Calculated properties

compound; symmetry; method; remark; result
SbSeOF₇; P1; r²SCAN+D3; -; magnetic moment 0.00 μB per formula unit
Ga-jadeite (NaGaSi₂O₆); -; r2SCAN meta-GGA; -; total magnetic moment 0.00 μB/formula unit
NiAs-type CrTe; P63/mmc; DFT-LDA; -; net magnetic moment 3.76 μB/formula unit
YScGe₂; Amm2; r2SCAN meta-GGA; -; net magnetic moment 0.00 μB per formula unit
NbReSe₄; Pmn2₁; optB86b-vdW; -; total magnetic moment per formula unit 0.00 μB
LaSeBr; Pbca; r²SCAN+rVV10; -; net moment 0.00 μB per formula unit
NaCd₁₂In; Fm3̄c; r2SCAN meta-GGA; -; magnetic moment 0.00 μB/formula unit
ScTi₂As; Cmcm; r²SCAN+SOC; another spin order may be lower; magnetic moment per formula unit 1.55 μB